Computed values

compound, symmetry, method, remark, result
AgPdAs2O7, C2, r2SCAN meta-GGA, -, C11 186 GPa; C12 61.9 GPa; C13 88.5 GPa; C22 115 GPa; C23 91.9 GPa; C33 143 GPa
BaSn, "Cmcm, No. 63", r2SCAN + SOC, "The undoped crystal's own electrons and holes change the coefficient by 10 μV/K or more up to 10²⁰ per cm³ at 300 K, up to 10²⁰ at 600 K and up to 10²¹ at 900 K, and the second set's often at heavier doping and lower temperature too. Those values, of which some even have their sign reversed, hang on the overlap, and on giving electrons and holes the same relaxation time. r2SCAN can close a real gap. HSE06 gives these bands no gap", "conductivity-to-relaxation-time ratio (undoped, c direction, 300 K) 98 ×10¹⁸ per Ω m s; conductivity-to-relaxation-time ratio (undoped, c direction, 600 K) 100 ×10¹⁸ per Ω m s; conductivity-to-relaxation-time ratio (undoped, c direction, 900 K) 110 ×10¹⁸ per Ω m s"